{"compound": "NiB", "space_group": "I41/amd", "method": "r2SCAN", "volume of the conventional unit cell [Å³]": 126.6, "number of atoms in the cell": 16}
{"compound": "Cs₂Pb₃F₁₄", "space_group": "C2/m, monoclinic", "method": "r2SCAN", "unit cell volume [Å³]": 755.1, "number of formula units Z": 2}
{"compound": "huntite-type gadolinium iron borate", "method": "vdW-DF2", "conventional cell volume (hexagonal axes) [Å³]": 643.2, "number of atoms in the cell": 60, "volume per atom [Å³]": 10.72}
{"compound": "Hf₂Co₇NiGa₆", "space_group": "Fmm2, orthorhombic", "method": "PBEsol", "unit cell volume [Å³]": 789.3, "number of atoms in the cell": 64}
{"compound": "ZrMoN₂", "space_group": "P3m1, trigonal", "method": "PBEsol", "cell volume V (Z = 3) [Å³]": 129.5}
{"compound": "indium(I) sulfide", "space_group": "Cmcm, orthorhombic", "method": "r2SCAN+SOC", "cell volume V [Å³]": 295.8, "number of atoms in the cell": 12}
{"compound": "X2 phase yttrium orthosilicate", "method": "PBE0", "volume of the conventional unit cell [Å³]": 860.2, "number of formula units Z": 8}
{"compound": "BaPb₃O₄", "space_group": "P-62c, hexagonal", "method": "WC", "unit cell volume (16 atoms) [Å³]": 325.9, "volume per atom [Å³]": 20.37}